Computed values

crystal & symmetry & method & result \\
\hline
Ba5In3Ga2Sn & P-6m2 & DFT-r2SCAN & unscreened plasma frequency 1.91 eV; rms Fermi velocity ⟨v_F²⟩^(1/2) 4.10 ×10⁵ m/s; product of electrical resistivity ρ and carrier mean free path λ 59.3 ×10⁻¹⁶ Ω m²; minimum plasma frequency 1.28 eV; maximum Drude plasma frequency 2.16 eV; figure of merit ρλ along the optimal transport axis 49.1 ×10⁻¹⁶ Ω m² \\
V2Cr2C3 & C2/m & DFT-r2SCAN & unscreened plasma frequency 2.64 eV; rms Fermi velocity ⟨v_F²⟩^(1/2) 1.95 ×10⁵ m/s; product of electrical resistivity ρ and carrier mean free path λ 15.6 ×10⁻¹⁶ Ω m²; minimum plasma frequency 2.07 eV; maximum Drude plasma frequency 3.07 eV; figure of merit ρλ along the optimal transport axis 12.0 ×10⁻¹⁶ Ω m² \\
tetragonal AuCu$_2$Ni & No. 123 & DFT-r2SCAN & unscreened plasma frequency 5.94 eV; rms Fermi velocity ⟨v_F²⟩^(1/2) 6.96 ×10⁵ m/s; product of electrical resistivity ρ and carrier mean free path λ 9.85 ×10⁻¹⁶ Ω m²; minimum plasma frequency 5.59 eV; maximum Drude plasma frequency 6.58 eV; figure of merit ρλ along the optimal transport axis 8.31 ×10⁻¹⁶ Ω m² \\
ScIr3Ge7 & R-3c & DFT-r2SCAN & unscreened plasma frequency 1.15 eV; rms Fermi velocity ⟨v_F²⟩^(1/2) 3.29 ×10⁵ m/s; product of electrical resistivity ρ and carrier mean free path λ 142 ×10⁻¹⁶ Ω m²; minimum plasma frequency 0.90 eV; maximum Drude plasma frequency 1.26 eV; figure of merit ρλ along the optimal transport axis 115 ×10⁻¹⁶ Ω m² \\
orthorhombic SnPd$_3$Sr$_4$ & No. 25 & DFT-r2SCAN & unscreened plasma frequency 2.75 eV; rms Fermi velocity ⟨v_F²⟩^(1/2) 4.11 ×10⁵ m/s; product of electrical resistivity ρ and carrier mean free path λ 29.4 ×10⁻¹⁶ Ω m²; minimum plasma frequency 1.54 eV; maximum Drude plasma frequency 3.18 eV; figure of merit ρλ along the optimal transport axis 22.0 ×10⁻¹⁶ Ω m² \\
hexagonal Ga$_6$Pt$_4$Ba & No. 187 & DFT-r2SCAN & unscreened plasma frequency 4.76 eV; rms Fermi velocity ⟨v_F²⟩^(1/2) 6.40 ×10⁵ m/s; product of electrical resistivity ρ and carrier mean free path λ 15.2 ×10⁻¹⁶ Ω m²; minimum plasma frequency 3.55 eV; maximum Drude plasma frequency 6.55 eV; figure of merit ρλ along the optimal transport axis 9.09 ×10⁻¹⁶ Ω m² \\
Zr4AuN2 & Cmcm & DFT-r2SCAN & unscreened plasma frequency 3.06 eV; rms Fermi velocity ⟨v_F²⟩^(1/2) 3.78 ×10⁵ m/s; product of electrical resistivity ρ and carrier mean free path λ 21.0 ×10⁻¹⁶ Ω m²; minimum plasma frequency 2.52 eV; maximum Drude plasma frequency 3.73 eV; figure of merit ρλ along the optimal transport axis 14.9 ×10⁻¹⁶ Ω m² \\
cubic BiRu$_6$Y$_{12}$ & No. 204 & DFT-r2SCAN & unscreened plasma frequency 1.79 eV; rms Fermi velocity ⟨v_F²⟩^(1/2) 2.01 ×10⁵ m/s; product of electrical resistivity ρ and carrier mean free path λ 35.3 ×10⁻¹⁶ Ω m²; spin polarization P of the electric current 39 % \\
W8Mo & I4/mmm & DFT-r2SCAN & unscreened plasma frequency 7.20 eV; rms Fermi velocity ⟨v_F²⟩^(1/2) 9.05 ×10⁵ m/s; product of electrical resistivity ρ and carrier mean free path λ 9.15 ×10⁻¹⁶ Ω m²; minimum plasma frequency 7.16 eV; maximum Drude plasma frequency 7.28 eV; figure of merit ρλ along the optimal transport axis 8.91 ×10⁻¹⁶ Ω m² \\
Hf4Ni4Si7 & I4/mmm & DFT-r2SCAN & unscreened plasma frequency 2.42 eV; rms Fermi velocity ⟨v_F²⟩^(1/2) 2.78 ×10⁵ m/s; product of electrical resistivity ρ and carrier mean free path λ 25.4 ×10⁻¹⁶ Ω m²; minimum plasma frequency 2.04 eV; maximum Drude plasma frequency 3.05 eV; figure of merit ρλ along the optimal transport axis 17.1 ×10⁻¹⁶ Ω m² \\
hexagonal Ti$_4$GaN$_3$ & No. 194 & DFT-r2SCAN & unscreened plasma frequency 1.76 eV; rms Fermi velocity ⟨v_F²⟩^(1/2) 2.88 ×10⁵ m/s; product of electrical resistivity ρ and carrier mean free path λ 49.5 ×10⁻¹⁶ Ω m²; minimum plasma frequency 1.72 eV; maximum Drude plasma frequency 1.82 eV; figure of merit ρλ along the optimal transport axis 47.0 ×10⁻¹⁶ Ω m² \\
La3MgZn & Cmcm & DFT-r2SCAN & unscreened plasma frequency 2.46 eV; rms Fermi velocity ⟨v_F²⟩^(1/2) 3.08 ×10⁵ m/s; product of electrical resistivity ρ and carrier mean free path λ 26.8 ×10⁻¹⁶ Ω m²; minimum plasma frequency 0.79 eV; maximum Drude plasma frequency 2.97 eV; figure of merit ρλ along the optimal transport axis 18.7 ×10⁻¹⁶ Ω m² \\
monoclinic PaK$_2$I$_8$ & No. 12 & r²SCAN+rVV10 & unscreened plasma frequency 1.94 eV; rms Fermi velocity ⟨v_F²⟩^(1/2) 5.30 ×10⁵ m/s; product of electrical resistivity ρ and carrier mean free path λ 143 ×10⁻¹⁶ Ω m²; minimum plasma frequency 0.01 eV; maximum Drude plasma frequency 3.36 eV; figure of merit ρλ along the optimal transport axis 47.6 ×10⁻¹⁶ Ω m² \\
trigonal ordered Ba$_{0.5}$Sr$_{0.5}$MgIn & No. 164 & DFT-r2SCAN & unscreened plasma frequency 2.85 eV; rms Fermi velocity ⟨v_F²⟩^(1/2) 4.81 ×10⁵ m/s; product of electrical resistivity ρ and carrier mean free path λ 30.9 ×10⁻¹⁶ Ω m²; minimum plasma frequency 2.60 eV; maximum Drude plasma frequency 2.97 eV; figure of merit ρλ along the optimal transport axis 29.5 ×10⁻¹⁶ Ω m² \\
Y3Rh4Zn & R-3m & DFT-r2SCAN & unscreened plasma frequency 4.66 eV; rms Fermi velocity ⟨v_F²⟩^(1/2) 6.90 ×10⁵ m/s; product of electrical resistivity ρ and carrier mean free path λ 16.6 ×10⁻¹⁶ Ω m²; minimum plasma frequency 4.61 eV; maximum Drude plasma frequency 4.76 eV; figure of merit ρλ along the optimal transport axis 15.9 ×10⁻¹⁶ Ω m² \\
tetragonal IrMoNb$_2$ & No. 123 & DFT-r2SCAN & unscreened plasma frequency 5.73 eV; rms Fermi velocity ⟨v_F²⟩^(1/2) 5.52 ×10⁵ m/s; product of electrical resistivity ρ and carrier mean free path λ 8.73 ×10⁻¹⁶ Ω m²; minimum plasma frequency 5.49 eV; maximum Drude plasma frequency 6.19 eV; figure of merit ρλ along the optimal transport axis 7.45 ×10⁻¹⁶ Ω m² \\
hexagonal NiTi$_6$S$_2$ & No. 189 & DFT-r2SCAN & unscreened plasma frequency 2.75 eV; rms Fermi velocity ⟨v_F²⟩^(1/2) 3.02 ×10⁵ m/s; product of electrical resistivity ρ and carrier mean free path λ 20.4 ×10⁻¹⁶ Ω m²; minimum plasma frequency 1.32 eV; maximum Drude plasma frequency 4.39 eV; figure of merit ρλ along the optimal transport axis 8.19 ×10⁻¹⁶ Ω m² \\
orthorhombic Y$_3$SeO$_7$ & No. 20 & DFT-r2SCAN & unscreened plasma frequency 1.43 eV; rms Fermi velocity ⟨v_F²⟩^(1/2) 2.64 ×10⁵ m/s; product of electrical resistivity ρ and carrier mean free path λ 67.0 ×10⁻¹⁶ Ω m²; minimum plasma frequency 0.67 eV; maximum Drude plasma frequency 2.24 eV; figure of merit ρλ along the optimal transport axis 28.4 ×10⁻¹⁶ Ω m² \\
tetragonal InRh$_4$La$_2$Sb$_3$ & No. 115 & DFT-r2SCAN & unscreened plasma frequency 3.43 eV; rms Fermi velocity ⟨v_F²⟩^(1/2) 4.13 ×10⁵ m/s; product of electrical resistivity ρ and carrier mean free path λ 18.6 ×10⁻¹⁶ Ω m²; minimum plasma frequency 2.20 eV; maximum Drude plasma frequency 3.91 eV; figure of merit ρλ along the optimal transport axis 14.5 ×10⁻¹⁶ Ω m² \\
orthorhombic Au$_3$NiLa$_2$ & No. 25 & DFT-r2SCAN & unscreened plasma frequency 4.20 eV; rms Fermi velocity ⟨v_F²⟩^(1/2) 4.75 ×10⁵ m/s; product of electrical resistivity ρ and carrier mean free path λ 14.1 ×10⁻¹⁶ Ω m²; minimum plasma frequency 3.87 eV; maximum Drude plasma frequency 4.43 eV; figure of merit ρλ along the optimal transport axis 12.0 ×10⁻¹⁶ Ω m² \\
monoclinic La$_3$PSe$_2$ & No. 15 & r²SCAN+rVV10 & unscreened plasma frequency 4.12 eV; rms Fermi velocity ⟨v_F²⟩^(1/2) 6.48 ×10⁵ m/s; product of electrical resistivity ρ and carrier mean free path λ 19.6 ×10⁻¹⁶ Ω m²; minimum plasma frequency 3.82 eV; maximum Drude plasma frequency 4.31 eV; figure of merit ρλ along the optimal transport axis 18.1 ×10⁻¹⁶ Ω m² \\
tetragonal Ga$_2$Pt$_8$As & No. 123 & DFT-r2SCAN & unscreened plasma frequency 2.70 eV; rms Fermi velocity ⟨v_F²⟩^(1/2) 2.97 ×10⁵ m/s; product of electrical resistivity ρ and carrier mean free path λ 23.4 ×10⁻¹⁶ Ω m²; minimum plasma frequency 2.65 eV; maximum Drude plasma frequency 2.80 eV; figure of merit ρλ along the optimal transport axis 22.0 ×10⁻¹⁶ Ω m² \\
rhombohedral Cr$_7$Mo$_6$ & No. 166 & DFT-r2SCAN & unscreened plasma frequency 3.11 eV; rms Fermi velocity ⟨v_F²⟩^(1/2) 2.21 ×10⁵ m/s; product of electrical resistivity ρ and carrier mean free path λ 12.7 ×10⁻¹⁶ Ω m²; minimum plasma frequency 2.92 eV; maximum Drude plasma frequency 3.46 eV; figure of merit ρλ along the optimal transport axis 10.1 ×10⁻¹⁶ Ω m² \\
tetragonal Zn$_3$Au$_{13}$ & No. 99 & DFT-r2SCAN & unscreened plasma frequency 6.38 eV; rms Fermi velocity ⟨v_F²⟩^(1/2) 10.3 ×10⁵ m/s; product of electrical resistivity ρ and carrier mean free path λ 13.0 ×10⁻¹⁶ Ω m²; minimum plasma frequency 5.59 eV; maximum Drude plasma frequency 6.75 eV; figure of merit ρλ along the optimal transport axis 11.7 ×10⁻¹⁶ Ω m² \\